DFT results

CuPt-ordered Ga0.5Al0.5As, vacancy on the arsenic sublattice, at (0, 0, 0.62), Wyckoff 3a
functional: r2SCAN with HSE06 band edges
remark: further charges may be stable
number of unpaired electrons (q = +3): 0.00
number of unpaired electrons (q = +1): 0.00
number of unpaired electrons (q = -1): 0.00
number of unpaired electrons (q = -2): 1
number of unpaired electrons (q = -3): 0.00

Ba4La3F17 [No. 1], vacancy on the fluorine sublattice, at (0.52, -0.0, 0.83), Wyckoff 1a
functional: r2SCAN with HSE06 band edges
remark: further charges may be stable
number of unpaired electrons (q = +1): 0.00
number of unpaired electrons (q = 0): 1

BiInO3 [Pna21], F on O's site, site 4a at 0.17 0.16 0.23
functional: r2SCAN with HSE06 band edges
number of unpaired electrons (q = +1): 0.00
number of unpaired electrons (q = 0): 1
number of unpaired electrons (q = -1): 0.00

BaGe2P2 [No. 105], vacancy on the phosphorus sublattice
functional: r2SCAN with HSE06 band edges
number of unpaired electrons (q = +1): 0.00
number of unpaired electrons (q = 0): 1
number of unpaired electrons (q = -1): 0.00

Ga4SnSb2Se [No. 121], gallium-site manganese
functional: r2SCAN+rVV10 with HSE06 band edges
remark: further charges may be stable
number of unpaired electrons (q = 0): 4
number of unpaired electrons (q = -1): 5

CdBeS2 [No. 122], sulfur-site nitrogen
functional: r2SCAN with HSE06 band edges
number of unpaired electrons (q = +2): 1
number of unpaired electrons (q = +1): 0.00
number of unpaired electrons (q = 0): 1
number of unpaired electrons (q = -1): 0.00

Ga4SnO7 [No. 31], tin-site indium
functional: r2SCAN with HSE06 band edges
number of unpaired electrons (q = +1): 0.00
number of unpaired electrons (q = 0): 1
number of unpaired electrons (q = -1): 0.00

ordered AgAlTe0.5S1.5 [No. 5], vacancy on the sulfur sublattice, 4c site (0.25, 0.29, 0.7)
functional: r2SCAN with HSE06 band edges
number of unpaired electrons (q = +2): 0.00
number of unpaired electrons (q = 0): 0.00
number of unpaired electrons (q = -1): 1

Cu2ZnSiSe2S2 [C2], Zn vacancy
functional: r2SCAN with HSE06 band edges
remark: further charges may be stable
number of unpaired electrons (q = -1): 1
number of unpaired electrons (q = -2): 0.00

enargite-type Cu3PS4, sulfur-site arsenic, on the 4b lattice site at 0.24, 0.67, 0.62
functional: r2SCAN with HSE06 band edges
number of unpaired electrons (q = 0): 1
number of unpaired electrons (q = -1): 0.00

delafossite AgAlO2 [No. 166], native aluminum interstitial
functional: r2SCAN with HSE06 band edges
remark: further charges may be stable
number of unpaired electrons (q = +3): 0.00
number of unpaired electrons (q = +2): 1
number of unpaired electrons (q = +1): 0.00

Sr2TiO3F2 [No. 129], oxygen-on-fluorine antisite defect, 2c site (0.25, 0.25, 0.56)
functional: r2SCAN with HSE06 band edges
remark: further charges may be stable
number of unpaired electrons (q = 0): 1
number of unpaired electrons (q = -1): 0.00

2H-MoSe2, selenium-on-molybdenum antisite defect
functional: r2SCAN+rVV10 with HSE06 band edges
remark: further charges may be stable; The perfect crystal gains by a distortion that a defect or a carrier set off in another calculation, so it is probably unstable at 0 K, and these numbers are for the undistorted form
number of unpaired electrons (q = 0): 0.00
number of unpaired electrons (q = -1): 1
number of unpaired electrons (q = -2): 0.00

In2(CN2)3 [No. 167], indium-site magnesium
functional: r2SCAN with HSE06 band edges
remark: further charges may be stable
number of unpaired electrons (q = 0): 1
number of unpaired electrons (q = -1): 0.00

beta-MgMoO4 [C2/m], Mo on Mg's site, site 4i at 0.2 0 0.36
functional: r2SCAN with HSE06 band edges
number of unpaired electrons (q = +4): 0.00
number of unpaired electrons (q = +3): 1
number of unpaired electrons (q = +2): 2
number of unpaired electrons (q = +1): 3
number of unpaired electrons (q = 0): 2
number of unpaired electrons (q = -1): 1

BiI3 [No. 162], iodine-site selenium
functional: r2SCAN+rVV10 with HSE06 band edges
number of unpaired electrons (q = +1): 0.00
number of unpaired electrons (q = 0): 1
number of unpaired electrons (q = -1): 0.00

ordered Mg0.75Hg0.25S [No. 31], sulfur-site nitrogen, on the 4b lattice site at 0.24, 0.34, 0.13
functional: r2SCAN with HSE06 band edges
remark: further charges may be stable
number of unpaired electrons (q = +3): 0.00
number of unpaired electrons (q = +2): 1
number of unpaired electrons (q = +1): 0.00
number of unpaired electrons (q = -1): 0.00

Nb2P4O15 [P21], Cl on O's site, site 2a at 0.16 0.21 0.32
functional: r2SCAN with HSE06 band edges
remark: further charges may be stable
number of unpaired electrons (q = +1): 0.00
number of unpaired electrons (q = 0): 1

Ba2Sn [No. 62], native tin interstitial
functional: r2SCAN with HSE06 band edges
remark: further charges may be stable
number of unpaired electrons (q = +1): 1

AgTaO3 [No. 167], tantalum-site vanadium
functional: r2SCAN with HSE06 band edges
remark: further charges may be stable
number of unpaired electrons (q = +4): 0.00
number of unpaired electrons (q = +3): 1
number of unpaired electrons (q = +2): 2
number of unpaired electrons (q = 0): 0.00
number of unpaired electrons (q = -1): 1
number of unpaired electrons (q = -2): 2

Sr3GaN3 [P63/m], Li on Sr's site
functional: r2SCAN with HSE06 band edges
number of unpaired electrons (q = 0): 1
number of unpaired electrons (q = -1): 0.00

Cs2Pd(N3)4 [No. 14], nitrogen-site carbon, crystallographic site 4e, x/a = 0.29, y/b = 0.63, z/c = 0.39
functional: r2SCAN with HSE06 band edges
remark: further charges may be stable
number of unpaired electrons (q = 0): 1
number of unpaired electrons (q = -1): 0.00

AgAuF4 [I4/mcm], O on F's site
functional: r2SCAN with HSE06 band edges
number of unpaired electrons (q = 0): 1
number of unpaired electrons (q = -1): 0.00

CsErZnSe3 [No. 63], vacancy on the selenium sublattice, 8f site, fractional coordinates 0, 0.38, 0.56
functional: r2SCAN+rVV10 with HSE06 band edges
remark: further charges may be stable
number of unpaired electrons (q = +2): 0.00
number of unpaired electrons (q = +1): 1
number of unpaired electrons (q = 0): 0.00

WSeS [No. 164], sulfur-site fluorine
functional: r2SCAN+rVV10 with HSE06 band edges
number of unpaired electrons (q = +1): 0.00
number of unpaired electrons (q = 0): 1
number of unpaired electrons (q = -1): 0.00

V2O5 [No. 9], vanadium-site niobium, at (0.2, 0.27, 0.71), Wyckoff 4a
functional: r2SCAN with HSE06 band edges
number of unpaired electrons (q = +3): 1
number of unpaired electrons (q = +2): 0.00
number of unpaired electrons (q = 0): 0.00

ordered Mg0.25Zn0.75Se [No. 121], zinc-site lithium, crystallographic site 4d, (x, y, z) = (0, 0.5, 0.25)
functional: r2SCAN with HSE06 band edges
remark: further charges may be stable
number of unpaired electrons (q = 0): 1
number of unpaired electrons (q = -1): 0.00

Ba3As14 [P21/c], Se on As's site, site 4e at 0.39 0.56 0.82
functional: r2SCAN+rVV10 with HSE06 band edges
number of unpaired electrons (q = +1): 0.00
number of unpaired electrons (q = 0): 1
number of unpaired electrons (q = -1): 0.00

CuAuGa2O4 [No. 187], copper-site chromium
functional: r2SCAN with HSE06 band edges
number of unpaired electrons (q = +1): 4
number of unpaired electrons (q = 0): 5

LiAg2PS4 [No. 121], silver-site cadmium
functional: r2SCAN with HSE06 band edges
number of unpaired electrons (q = +1): 0.00
number of unpaired electrons (q = 0): 1
number of unpaired electrons (q = -1): 0.00

ilmenite-type MgGeO3 [R-3], Mg on Ge's site
functional: r2SCAN with HSE06 band edges
remark: further charges may be stable
number of unpaired electrons (q = -1): 1
number of unpaired electrons (q = -2): 0.00

Ge3Sb2O9 [P63/m], Sn on Sb's site
functional: r2SCAN+rVV10 with HSE06 band edges
number of unpaired electrons (q = +1): 0.00
number of unpaired electrons (q = 0): 1
number of unpaired electrons (q = -1): 0.00